Formula & Symmetry & Theory & Result \\
\hline
Ba1 Pt1 Sn3 & I4mm & HSE06 hybrid DFT & volume of the unit cell 269.1 Å³; number of formula units Z 2 \\
ordered ZnSiSb$_{1.5}$As$_{0.5}$ & C2 & r2SCAN meta-GGA & volume of the unit cell (16 atoms) 413.8 Å³ \\
SbGa3AlP5 & R3m & DFT (PBEsol) & volume of the unit cell (hexagonal axes) 654.3 Å³; number of formula units Z 3 \\
N2 Nb1 Zr1 & P4/mmm & HSE06 hybrid DFT & volume of the unit cell 44.67 Å³; number of atoms in the cell 4 \\
Ag2 Mg3 Sr1 & P6/mmm & r2SCAN+rVV10 & volume of the unit cell (Z = 3) 429.1 Å³; volume per atom 23.84 Å³ \\
YCu & Cmcm & MACE-MPA-0 (machine-learned potential) & volume of the unit cell 175.3 Å³; number of formula units Z 4 \\
Er1 Fe3 N4 & Cmc2$_{1}$ & r2SCAN meta-GGA & volume of the unit cell (Z = 8) 773.1 Å³ \\
Tl2HfSi3O9 & P63/m & r2SCAN meta-GGA & volume of the unit cell (Z = 2) 434.1 Å³ \\
MoPdZn2 & P4/mmm & r2SCAN meta-GGA & volume of the unit cell (Z = 1) 57.10 Å³ \\
Au1 Co3 Ni4 & Cm & DFT (PBEsol) & volume of the unit cell 181.7 Å³; number of atoms in the cell 16 \\
Al2 Ga1 In3 P1 Sb5 & Cm & DFT (PBEsol) & volume of the unit cell (24 atoms) 721.4 Å³ \\
Ag2SnSTe2 & Cmc21 & r2SCAN meta-GGA & volume of the unit cell (24 atoms) 723.6 Å³ \\